DFT-r2SCAN predicts that orthorhombic Ba₂VO₃N in Pnma has a unit cell volume (Z = 4) of 486.9 Å³.

DFT-r2SCAN gives monoclinic La₃IrIn in Cm a unit cell volume (20 atoms) of 600.4 Å³.